Simulation summary

When Pd4Ag (space group R-3m) is calculated with r2SCAN, the unit cell volume (hexagonal axes, Z = 3) is 230.4 Å³.

When ScCoNi2B2 (space group Cccm) is calculated with PBEsol, the unit cell volume (Z = 4) is 242.0 Å³.

When SrLu2O4 (space group Fd-3m) is calculated with PBEsol, the unit cell volume is 873.4 Å³, the number of atoms in the cell is 56 and the volume per atom is 15.60 Å³.

We ran LDA on ScAuSi (space group P-6m2) and found that its unit cell volume (6 atoms) is 101.6 Å³.

We ran PBE+D4 on NaCuH2O2 (space group C2) and found that its unit cell volume (Z = 2) is 136.2 Å³.

When Zr3B4N (space group P-6m2) is calculated with r2SCAN, the unit cell volume (Z = 2) is 171.7 Å³ and the volume per atom is 10.73 Å³.

When LaCoH4 (space group Cmcm) is calculated with r2SCAN, the unit cell volume (Z = 4) is 230.2 Å³.

When Cr2Ga2SeS5 (space group Cm) is calculated with rev-vdW-DF2, the unit cell volume is 393.3 Å³, the number of atoms in the cell is 20 and the volume per atom is 19.67 Å³.